{"formula": "Au3 C2 O8", "sg": "#14", "xc": "r²SCAN", "me*[010] [m_0]": 1.5, "electron effective mass me* at 26° to [101] [m_0]": 4.8, "electron effective mass me* at 17° to [10−1] [m_0]": 21}
{"formula": "KSi2O4(OH) (potassium hydrogen disilicate)", "sg": "#12", "xc": "r²SCAN", "electron effective mass at 16° from c* [m_0]": 0.57, "effective electron mass m*e (⊥ to that direction) [m_0]": 0.53}
{"formula": "Br2 K1 Tl1", "sg": "#123", "xc": "r2SCAN+rVV10", "me* in the ab plane [m_0]": 0.26, "me* along c [m_0]": 1.1}
{"formula": "Cl6 Ho1 Na3", "sg": "#14", "xc": "r2SCAN+rVV10", "electron effective mass me* at 17° to [10−1] [m_0]": 4.2, "electron effective mass me* at 19° to [101] [m_0]": 8.4, "me*[010] [m_0]": 11}
{"formula": "Cu2 Rb2 S4 Ti1", "sg": "#132", "xc": "r²SCAN", "me* in the ab plane [m_0]": 0.99, "me* along c [m_0]": 2.6}
{"formula": "Ac2 Cs2 Np1 S6", "sg": "#12", "xc": "r2SCAN+rVV10", "me*[010] [m_0]": 5.2, "electron m* at 3° relative to the a axis [m_0]": 7.3}
{"formula": "MnPdO6", "sg": "P1", "xc": "r2SCAN+rVV10", "conduction-band effective mass at 11° from the c axis [m_0]": 4.4, "electron m* (∥ a) [m_0]": 8.1}
{"formula": "In2ThBr6", "sg": "C2/c", "xc": "r2SCAN+rVV10", "conduction-band effective mass at 7° from the c axis [m_0]": 1.3, "me*[010] [m_0]": 2.2, "electron effective mass m* along a direction tilted 7° from the reciprocal axis a* [m_0]": 6.0}